Ti3C2Bi in P63/mmc, no. 194 / r2SCAN / energy above hull 53 meV/atom / cohesive energy 6.00 eV/atom / states at Fermi level 0.49 per eV per atom / unenhanced Sommerfeld coefficient 6.96 mJ/(mol K²) / density 7.48 g/cm³ / formation energy with spin-orbit coupling -0.722 eV/atom
Ba2IrPtIn4 in Amm2 / r2SCAN / energy above hull 0.0 meV/atom / cohesive energy 3.95 eV/atom / states at Fermi level 0.41 per eV per atom / unenhanced Sommerfeld coefficient 7.68 mJ/(mol K²) / density 8.74 g/cm³ / formation energy with spin-orbit coupling -0.632 eV/atom
Sc5Mg2Pd2Pt in P4/mbm / r2SCAN / energy above hull 41 meV/atom / cohesive energy 4.41 eV/atom / states at Fermi level 0.68 per eV per atom / unenhanced Sommerfeld coefficient 16.0 mJ/(mol K²) / density 5.40 g/cm³ / formation energy with spin-orbit coupling -0.658 eV/atom
SnPd7Sb2Te2 in I4/mmm, no. 139 / r2SCAN / energy above hull 36 meV/atom / cohesive energy 3.87 eV/atom / states at Fermi level 0.36 per eV per atom / unenhanced Sommerfeld coefficient 10.1 mJ/(mol K²) / density 9.15 g/cm³ / formation energy with spin-orbit coupling -0.399 eV/atom